DFT results

compound & space group & method & cell volume V [Å³] & number of atoms in the cell \\
\hline
U3As4 & I-43d & DFT (PBEsol) & 585.4 & 28 \\
F$_6$FrVZn & Imma, #74 & r2SCAN+U & 574.2 & 36 \\